| crystal | symmetry | method | result |
|---|---|---|---|
| Hf<sub>5</sub>ZrNi<sub>3</sub>Pt<sub>3</sub>Ge<sub>6</sub> | Pmm2 | DFT (PBEsol) | unit-cell volume 318.2 Å³; number of formula units Z 1 |
| Zr<sub>2</sub>RuPd | Fm-3m | r2SCAN meta-GGA | unit cell volume 287.2 Å³; number of atoms in the cell 16 |
| zinc-blende TaC | - | PBE+rVV10L | unit cell volume 112.3 Å³; number of formula units Z 4 |
| LiCuS | P-6m2 | r2SCAN meta-GGA | unit cell volume 46.45 Å³; number of formula units Z 1 |
| La<sub>5</sub>Sb<sub>3</sub> | P6<sub>3</sub>/mcm | DFT (PBEsol) | unit cell volume (16 atoms) 505.2 Å³ |
| AgAl<sub>7</sub> | Pmmm | EAM (force field) | volume of the conventional unit cell 133.2 Å³; number of formula units Z 1 |
| Ga5P3Se3 | Pmm2 | r2SCAN meta-GGA | conventional cell volume 246.2 Å³; number of formula units Z 1; volume per atom 22.39 Å³ |
| La<sub>2</sub>ScInO | P4/mmm | optB88-vdW | conventional cell volume (5 atoms) 118.0 Å³ |